Q: What does r2SCAN+U give for monoclinic Li9MnFe6P8O32 (space group Pm, No. 6) (element: Li)?
A: The average binding energy of lithium to the host lattice is 4.13 eV, the average voltage for complete lithium deintercalation is 4.13 V, the ΔV/V0 on Li insertion (V0 = volume of the Li-free host) is 6.7 %, the energy above competing phases after complete Li removal is 90 meV/atom and the gravimetric energy density as a cathode for Li-ion batteries is 823 Wh/kg.